First-principles data

Task: estimate the HSE06 result for rhombohedral Rh₃La₂Ge (R-3m, No. 166) (-4.5% biaxial strain in the (0001) plane).
Answer: theoretical band gap 0.00 eV